Simulation summary

L12 zirconium trialuminide, (221) slab by r2SCAN -> E_surf 1.40 J/m^2
Zn₂Sc₂O₅ (R3m, rhombohedral) by r2SCAN -> lattice thermal conductivity along the most conductive direction at room temperature (BTE, r2SCAN) 11.79 W m-1 K-1, κ_lat/α_linear (r2SCAN, 300 K) 1.81 MW/m
Cd₄Te₃Se (Pmm2, orthorhombic), Te vacancy, Wyckoff 1c, x = 0.5, y = 0, z = 0.26, in the chemical potential limit that most favors the defect by r2SCAN+rVV10 with HSE06 band edges (remark: further charges may be stable) -> defect formation energy E^f for a mid-gap Fermi level 1.49 eV
MgSnGe₂O₆ (R3, rhombohedral), two-dimensional crystal, 1 layer thick by rVV10 (remark: doubtful: this method may have relaxed the cell to another structure than the given one) -> cleavage energy E_cl 0.36 J/m^2